Simulation summary

Within r2SCAN+rVV10, ZrTeSeS (P21/m) (at 600 K) is found to have a phonon frequency below which 50% of the heat is carried of 40 cm⁻¹ and a phonon frequency below which 90% of the heat is carried of 102 cm⁻¹.

Within HSE06, KCaReH9 (Pnma, #62) is found to have a calculated E_g (with SOC) of 0.00 eV.

Pt5Co2Sn (I4/mmm, #139) was studied in r2SCAN, where its ΔE_f equals -0.24 eV/atom.

Cs2NpTe3 (Cmcm) was studied in r2SCAN+rVV10, where its energy offset ΔE to the next same-spin valence band equals 0.00 eV.

Sr3Y2BiCu3FeO12 (Amm2, #38) was studied in r2SCAN+U, where its yttrium 4d occupation number per atom equals 1.2, its barycentre of the filled part of the Y 4d band referenced to the valence band edge E_v equals -3.70 eV, its bismuth 6s occupation number per atom equals 1.8, its barycentre of the filled part of the Bi 6s band referenced to the valence band edge E_v equals -9.76 eV, its bismuth 6p occupation number per atom equals 1.5 and its barycentre of the filled part of the Bi 6p band referenced to the valence band edge E_v equals -3.64 eV.

Pd6Ag2Sn (C2/m) was studied in r2SCAN, where its unscreened Drude ħω_p equals 4.90 eV, its lowest principal unscreened plasma frequency equals 4.52 eV, its quasi-static Q_LSPR (−ε_1/ε_2) at 633 nm equals 0.46, its absorptance averaged over the solar spectrum in the opaque limit equals 35 %, its visible light transmission (VLT) through a 10 nm film equals 28 % and its hyperbolic window width equals 0.00 eV.

AlZr6N8 (Fm-3m, #225) was studied in r2SCAN, where its total magnetic moment per atom equals 0.00 μB/atom.

Within r2SCAN+SOC, AlAsO4 (Cmmm) is found to have a valence-band spin splitting of 0.00 meV, a valence-band spin-splitting strength α_v of 0.00 eV Å, a spin-orbit-induced spin splitting in the conduction band of 0.00 meV and a linear spin-splitting coefficient of the conduction band of 0.00 eV Å.

Within r2SCAN, Er2Ni2Ga (Immm, #71) is found to have a D(E_F) of 0.53 per eV per atom.

Within r2SCAN+U+rVV10, TlMnH2Cl8 (C2/m, #12) is found to have a thallium 6s occupation number per atom of 1.1, a barycentre of the filled part of the Tl 6s band referenced to the valence band edge E_v of -6.30 eV, a thallium 6p occupation number per atom of 1.3, a manganese 3d occupation number per atom of 5.1, a barycentre of the filled part of the Mn 3d band referenced to the valence band edge E_v of -3.52 eV and a hydrogen 1s occupation number per atom of 0.5.

Within r2SCAN+rVV10, a nanosheet of Zr3TaSe7Te (Cm, #8) (number of layers: 1) is found to have a cleavage energy E_cl of 0.32 J m-2.

Within r2SCAN, Hf3Co7Ni2 (R-3m) is found to have an EFG V_zz (Ni) of -0.51 ×10²¹ V/m², an asymmetry parameter of the electric field gradient at Ni of 0.00, a magnitude of C_Q(Ni) of 1.98 MHz and a highest ν_NQR(Ni) of 0.989 MHz.

Sr2PtNi3 (R-3m) (on the lattice of Sr2PtPd3) was studied in r2SCAN (remark: without LO-TO splitting), where its maximum zone-center phonon frequency (no LO-TO splitting) equals 148 cm⁻¹.

Within r2SCAN, TlB3O6 (C2, #5) is found to have a calculated E_g^dir of 2.49 eV and a calculated E_g (with SOC) of 2.27 eV.

The (101) face of Cu2GaBSe4 (I-4, #82) (Se termination above B, Se and Ga, from the bulk band edges) was studied in r2SCAN, where its conduction band minimum below the vacuum level equals 4.01 eV.

Within r2SCAN+rVV10, HfBi4 (P4/mcc, #124) is found to have a wavelength of the dip in R(λ) of 510 nm and a reflectance at the dip of 56 %.

Within r2SCAN, La2O2(SeO4) (C2/c) is found to have a m_e* at 6° from c of 0.66 m₀, a m_e*[010] of 0.76 m₀ and a m_n* at 6° to the bc-plane normal of 0.90 m₀.

Within r2SCAN+rVV10, the (1-10) face of Ga3OBr5 (P-1, #2) is found to have a surface energy of 0.13 J m-2.

K_Ba in BaNiO2 (Cmcm, #63) (under the most favorable growth conditions for the defect) was studied in r2SCAN with HSE06 band edges (remark: further charges may be stable), where its formation energy in the -1 charge state with the Fermi level at the valence band maximum equals 0.84 eV.

Within r2SCAN, MgSnF4 (P-1, #2) is found to have an avg. Bader vol. (Mg) of 4.5 Å3, an avg. Bader vol. (Sn) of 20.1 Å3 and an avg. Bader vol. (F) of 13.9 Å3.

Within HSE06, TaNbSe4 (P-6m2, #187) is found to have a maximum absolute site-projected moment within Nb spheres of 0.60 μ_B and a maximum absolute site-projected moment within Ta spheres of 0.42 μ_B.

Within r2SCAN, the (111) surface of ScZr2N3 (P4/nmm) is found to have an E_vac − E_F of 2.15 eV.

Within r2SCAN, Sr3Zr2Nb2O12 (R-3m, #166) is found to have a ΔE_f of -3.33 eV/atom.

Within r2SCAN, Al2CS (I-42d, #122) (temperature: 600 K) is found to have a 3rd-order/2nd-order force ratio in percent for thermal displacements with classical statistics of 20, a Γ_4ph as a percentage of Γ_total for heat-carrying phonons of 10 and a percentage contribution of tunneling to thermal conductivity of 1.